Calculated properties

When Am6CrS14Si2 (P3) is calculated with r²SCAN, the unit cell volume is 503.0 Å³ and the number of formula units Z is 1.
When octachloronaphthalene (C10Cl8) (P21/c) is calculated with LDA, the unit cell volume (36 atoms) is 598.7 Å³.
We ran GGA-PBEsol on RbSrLa(PO4)2 (P64) and found that its unit cell volume (Z = 3) is 588.5 Å³.
We ran GGA-PBEsol on TiW2Ru5Al2 (P4/mmm) and found that its unit cell volume (Z = 1) is 139.1 Å³.
We ran r²SCAN on HfMnSi2V (C2/m) and found that its unit cell volume (Z = 4) is 289.6 Å³.
When AlF6LiMn (P321) is calculated with r2SCAN+rVV10, the unit cell volume is 286.2 Å³ and the number of atoms in the cell is 27.
We ran PBE+D3 on rock-salt CaS (Fm-3m) and found that its unit cell volume is 183.5 Å³ and its number of atoms in the cell is 8.
When CuNiRhRu (Cmm2) is calculated with GGA-PBEsol, the unit cell volume is 100.3 Å³ and the number of formula units Z is 2.
When F6GdK3 (P21/c) is calculated with r²SCAN, the unit cell volume (Z = 2) is 377.4 Å³.
When CuAu-ordered CuGaS2 (P-4m2) is calculated with PET-OMAD-S+D3(BJ) (machine-learned potential), the unit cell volume is 70.87 Å³ and the number of formula units Z is 1.
We ran r²SCAN on Be2CdTe6Zn3 (P3m1) and found that its unit cell volume (12 atoms) is 331.6 Å³ and its volume per atom is 27.63 Å³.
We ran HSE on Au2CaO4 (I41/a) and found that its unit cell volume is 364.6 Å³, its number of atoms in the cell is 28 and its volume per atom is 13.02 Å³.
We ran r²SCAN on Al2YZn3 (P6/mmm) and found that its unit cell volume (6 atoms) is 103.8 Å³.
When RbAgGeF6 (P3m1) is calculated with SevenNet-l3i5 (machine-learned potential), the unit cell volume (9 atoms) is 153.7 Å³.
When N7Ru3Ti2Zr2 (R3m) is calculated with r²SCAN, the unit cell volume (hexagonal axes, Z = 3) is 434.8 Å³.
When FeMo5Ta6 (Immm) is calculated with r²SCAN, the unit cell volume (24 atoms) is 391.0 Å³.
When Au2CaHf (P4/mmm) is calculated with PET-OMat-S (machine-learned potential), the unit cell volume is 88.28 Å³ and the number of formula units Z is 1.
We ran r²SCAN on Cr5FrS8 (C2/m) and found that its unit cell volume (28 atoms) is 546.3 Å³ and its volume per atom is 19.51 Å³.
When Ag2BaSn3 (P6/mmm) is calculated with GGA-PBEsol, the unit cell volume is 156.8 Å³, the number of atoms in the cell is 6 and the volume per atom is 26.13 Å³.
When C6Cs2N6ReSc (Fm-3m) is calculated with r2SCAN+rVV10, the unit cell volume is 1235 Å³, the number of formula units Z is 4 and the volume per atom is 19.29 Å³.
We ran r2SCAN+rVV10 on germania (GeO2) (P41212) and found that its unit cell volume is 167.8 Å³ and its number of atoms in the cell is 12.
We ran GGA-PBEsol on CsSrSb2As2 (Pm) and found that its unit cell volume (6 atoms) is 191.7 Å³.
We ran PET-MAD-S 1.6+D3(BJ) (machine-learned potential) on Al4S5Se (Cm) and found that its unit cell volume is 401.4 Å³ and its number of atoms in the cell is 20.
We ran r²SCAN on beta-diniobium nitride (P-31m) and found that its unit cell volume (9 atoms) is 121.2 Å³.
We ran PBE+D3(BJ) on 2H-niobium disulphide and found that its unit cell volume (6 atoms) is 112.4 Å³.
We ran r2SCAN+rVV10 on AtErO (P4/nmm) and found that its unit cell volume (Z = 2) is 144.5 Å³ and its volume per atom is 24.08 Å³.
When Mg2SSe (P-4m2) is calculated with r2SCAN+rVV10, the unit cell volume is 96.51 Å³ and the number of atoms in the cell is 4.
When AsAu3S3 (R3c) is calculated with PET-MAD-S 1.6 (machine-learned potential), the unit cell volume (hexagonal axes) is 930.7 Å³ and the number of formula units Z is 6.
When CuSn2Te3 (Immm) is calculated with GGA-PBEsol, the unit cell volume is 319.3 Å³ and the number of atoms in the cell is 12.
When C2VW (Pmm2) is calculated with vdW-DF-C09, the unit cell volume (4 atoms) is 39.17 Å³.
When CrMoO6Sr2 (P4/mmm) is calculated with LDA (remark: not the ground state), the unit cell volume is 114.3 Å³, the number of formula units Z is 1 and the volume per atom is 11.43 Å³.
We ran PET-OMat-S (machine-learned potential) on PdSi2Y3Zn3 (P-62m) and found that its unit cell volume (9 atoms) is 174.7 Å³ and its volume per atom is 19.41 Å³.